Calculations on orthorhombic SrAl$_2$S$_2$Se$_2$ (space group Cccm) with LDA yield an electron effective mass of 0.56 m₀.

Calculations on rock-salt manganese monoselenide with r²SCAN yield an average Mn Bader charge of 1.19 e and an average Se Bader charge of -1.19 e.

With r²SCAN+rVV10 shifted to the HSE06 gap, we obtain for elpasolite Cs$_2$NaAmCl$_6$ a photon energy hν at the 10 per micron onset of direct absorption of 6.74 eV, an α at 589 nm (direct transitions only) of 0.00 per μm and an ideal solar cell efficiency η (thickness L = 0.5 μm, direct absorption) of 1.4 %.

Calculations on the Al–vacancy complex (AlC–VC) in cubic carbon (space group Fd-3m) with HSE06 (remark: Al_C–v_C(-3) may not be converged) yield a total magnetisation (charge state -3) of 0 μ_B.

Calculations on La2ReO5 (space group I4/m) with r²SCAN + SOC (remark: The undoped crystal's own electrons and holes change the coefficient by 10 μV/K or more up to 10¹⁹ per cm³ at 900 K, and the second set's often at heavier doping and lower temperature too. Those values hang on the gap, and on giving electrons and holes the same relaxation time. r2SCAN usually makes a gap too narrow. HSE06 gives these bands a gap of 1.98 eV) yield a S$_{undoped}$(600 K) with DOS scattering of 462 uV/K and a S$_{undoped}$(900 K) with DOS scattering of 361 uV/K.

With PBEsol, we obtain for tetragonal Ti$_4$NbN$_4$ (space group I4/m) a magnetic moment of 0.00 Bohr magnetons per atom.

Calculations on triclinic C$_2$H$_6$N$_{10}$O$_2$ (space group P-1) with TASK yield a calculated band gap of 4.10 eV.

Calculations on hexagonal Ti$_6$NiIn$_2$ (space group P-62m) with r²SCAN yield a density of states at the Fermi energy of 0.61 per eV per atom.